compound & symmetry & theory & energy separation ΔE to the next valence band [eV] \\
\hline
Cs$_2$La$_2$CeS$_6$ & C2/m, No. 12 & r2SCAN+rVV10 & 0.09 \\
KErSnBr$_6$ & P312, No. 149 & r2SCAN+rVV10 & 1.03 \\
C$_4$H$_{12}$N$_{10}$O$_8$ & P-1, No. 2 & r2SCAN+rVV10 & 0.65 \\
C$_{13}$H$_9$N$_5$O$_2$ & P-1, No. 2 & r2SCAN+rVV10 & 0.06 \\
K$_3$GeO$_3$(NH$_2$) & P-1, No. 2 & r2SCAN & 0.00 \\
PrSc$_3$S$_6$ & P2$_1$/m, No. 11 & r2SCAN & 0.33 \\
CsCaDyBr$_6$ & P-31c, No. 163 & r2SCAN+rVV10 & 0.00 \\